[GGA-PBEsol] NiAuSn (space group No. 139): lowest optical phonon at the zone centre (negative if imaginary) = 64.34 cm⁻¹
[GGA-PBEsol] RbLi2PBr6 (space group R-3): lowest optical phonon at the zone centre (negative if imaginary) = 41.86 cm⁻¹, mean electronic relative permittivity = 3.681, long-wavelength refractive index (mean over directions) = 1.919, birefringence (extraordinary less ordinary index) = -0.293
[r2SCAN meta-GGA] Ag2Au (space group No. 139), +1% (001) biaxial strain: lowest optical phonon at the zone centre (negative if imaginary) = 81.06 cm⁻¹
[rVV10] ZnN2F2 (space group No. 12), at 1 GPa: lowest optical phonon at the zone centre (negative if imaginary) = 70.93 cm⁻¹
[PET-OMat-S (machine-learned potential)] YbWO4 (space group No. 65): lowest optical phonon at the zone centre (negative if imaginary) = 52.24 cm⁻¹
[GGA-PBEsol] CuAlSiSe4 (space group No. 82): lowest optical phonon at the zone centre (negative if imaginary) = 71.73 cm⁻¹, mean electronic relative permittivity = 7.842, mean lattice thermal conductivity at 300 K = 6.200 W/(m K), lattice thermal conductivity across the c axis at 300 K = 5.434 W/(m K), lattice thermal conductivity along the c axis at 300 K = 7.732 W/(m K), mean lattice thermal conductivity at 300 K with a single isotope of each element = 6.325 W/(m K)
[DFT-LDA] 1T-tantalum disulfide, +2.4% (0001) biaxial strain: lowest optical phonon at the zone centre (negative if imaginary) = 220.9 cm⁻¹
[r2SCAN meta-GGA] SnGe5C2 (space group No. 160): lowest optical phonon at the zone centre (negative if imaginary) = 53.22 cm⁻¹
[SevenNet-l3i5 (machine-learned potential)] Y3FeAl5 (space group No. 189) (remark: not the ground state): lowest optical phonon at the zone centre (negative if imaginary) = 95.50 cm⁻¹
[GGA-PBEsol] CdY4Se7 (space group Cm), on the lattice of MgY4Se7: lowest optical phonon at the zone centre (negative if imaginary) = 45.39 cm⁻¹
[r2SCAN+D3(BJ)] K2HfTeO6 (space group No. 225), uniaxially strained by +1.2% along [001]: lowest optical phonon at the zone centre (negative if imaginary) = 135.2 cm⁻¹, mean electronic relative permittivity = 3.853, long-wavelength refractive index (mean over directions) = 1.963, birefringence (extraordinary less ordinary index) = 0.005
[PET-OMat-S (machine-learned potential)] BaAgIn6 (space group P4/mmm): lowest optical phonon at the zone centre (negative if imaginary) = -47.33 cm⁻¹